| Compound | Symmetry | Method | Result |
|---|---|---|---|
| calcium magnesium silicide (CaMgSi) | No. 62 | r2SCAN meta-GGA | volume of the unit cell 273.6 Å³; number of atoms in the cell 12; volume per atom 22.80 Å³ |
| VNbO₄ | No. 65 | MACE-MPA-0 (machine-learned potential) | volume of the unit cell 139.7 Å³; number of formula units Z 2 |
| CoPtPdZn | No. 25 | SevenNet-l3i5 (machine-learned potential) | volume of the unit cell 57.07 Å³; number of atoms in the cell 4 |
| HfSn3S8 | R-3m | GAM | volume of the unit cell (hexagonal axes) 884.1 Å³; number of formula units Z 3; volume per atom 24.56 Å³ |
| TiCoIn | No. 63 | r2SCAN meta-GGA | volume of the unit cell (Z = 4) 202.8 Å³; volume per atom 16.90 Å³ |
| TiWGe₂Si₂ | No. 22 | HISS | volume of the unit cell (Z = 4) 343.1 Å³; volume per atom 14.30 Å³ |
| Ba4SO3 | Pm-3m | DFT-LDA | volume of the unit cell (8 atoms) 188.0 Å³ |
| Ba2IrO5 | Pnma | r2SCAN meta-GGA | volume of the unit cell 482.6 Å³; number of formula units Z 4 |